WYC2 in Pnma, #62 | DFT-r2SCAN | unit cell volume 208.3 Å³ | number of atoms in the cell 16
wurtzite cadmium sulfide in P6_3mc, #186 | DFT-r2SCAN | unit cell volume (4 atoms) 101.6 Å³ | volume per atom 25.40 Å³
La5As4Se in Immm, #71 | r2SCAN+rVV10 | conventional cell volume 583.0 Å³ | number of atoms in the cell 20
Ga2AgLiTe4 in I-4, #82 | DFT-PBEsol | unit cell volume (16 atoms) 471.7 Å³
Rh2AlGaGe in Cm | DFT-PBEsol | unit cell volume (Z = 2) 153.6 Å³
BiSc4Te3 in Cmmm, #65 | DFT-r2SCAN | unit cell volume (16 atoms) 414.4 Å³
Ga2Sn2Te5 in P-3m1, #164 | r2SCAN+rVV10 | volume of the conventional unit cell (9 atoms) 262.3 Å³
Nb2W in P-3m1, #164 | PET-OMat-S (machine-learned potential) | volume of the unit cell 52.36 Å³ | number of atoms in the cell 3 | volume per atom 17.45 Å³
ScSeI in Pmmn, #59 | rev-vdW-DF2 | unit cell volume 182.9 Å³ | number of atoms in the cell 6 | volume per atom 30.48 Å³
GaInO3 in R3c, #161 | SevenNet-l3i5 (machine-learned potential) | unit cell volume (hexagonal axes, 30 atoms) 345.2 Å³ | volume per atom 11.51 Å³
Al2GaSb3 in Cc, #9 | PET-OMAD-S (machine-learned potential) | volume of the conventional unit cell 694.3 Å³ | number of atoms in the cell 24 | volume per atom 28.93 Å³
hcp hafnium in P6_3/mmc, #194 | DFT-r2SCAN | unit cell volume (2 atoms) 44.91 Å³